monoclinic CrOBr<sub>2</sub> (C2/m, monoclinic) / r²SCAN+rVV10 / cell volume V (Z = 4): 322.4 Å³